Simulation summary

Q: What does PBEsol+DMFT give for B2 MnPd (+2% biaxial strain in the (110) plane, other dimensions held) (remark: not the ground state)?
A: The highest long-lived on-site d-electron moment in the paramagnetic (PM) phase is 4.018 Bohr magnetons and the largest equal-time local magnetic moment of any d shell is 4.089 Bohr magnetons.

Q: What does PBEsol+DMFT give for Co5 Ni3 (Cmmm)?
A: The highest long-lived on-site d-electron moment in the paramagnetic (PM) phase is 1.016 Bohr magnetons, the largest equal-time local magnetic moment of any d shell is 1.676 Bohr magnetons and the effective mass enhancement is 2.583.

Task: estimate the PBEsol+DMFT result for Mn1 Sb2 Tb1 (P4/nmm) (-1.2% biaxial strain in the (001) plane).
Answer: highest long-lived on-site d-electron moment in the paramagnetic (PM) phase 3.381 Bohr magnetons and largest equal-time local magnetic moment of any d shell 3.557 Bohr magnetons

Task: estimate the PBEsol+DMFT result for C8 Cr1 Ta8 V1 (P4/m).
Answer: highest long-lived on-site d-electron moment in the paramagnetic (PM) phase 1.454 Bohr magnetons, largest equal-time local magnetic moment of any d shell 2.397 Bohr magnetons and effective mass enhancement 1.771

Q: What does PBEsol+DMFT give for Nb2 Ni1 O6 (P-421m)?
A: The highest long-lived on-site d-electron moment in the paramagnetic (PM) phase is 1.856 Bohr magnetons and the largest equal-time local magnetic moment of any d shell is 1.902 Bohr magnetons.

Q: What does PBEsol+DMFT give for Co4 Ga3 Sn1 (R-3m)?
A: The highest long-lived on-site d-electron moment in the paramagnetic (PM) phase is 0.350 Bohr magnetons and the largest equal-time local magnetic moment of any d shell is 1.383 Bohr magnetons.

Q: What does PBEsol+DMFT give for Co1 In8 Zr2 (P4/mmm)?
A: The highest long-lived on-site d-electron moment in the paramagnetic (PM) phase is 0.102 Bohr magnetons, the largest equal-time local magnetic moment of any d shell is 1.363 Bohr magnetons and the effective mass enhancement is 1.091.

Q: What does PBEsol+DMFT give for Ag1 Al3 Ni1 Pt1 Zr3 (P-62c)?
A: The highest long-lived on-site d-electron moment in the paramagnetic (PM) phase is 0.022 Bohr magnetons, the largest equal-time local magnetic moment of any d shell is 1.009 Bohr magnetons and the effective mass enhancement is 1.015.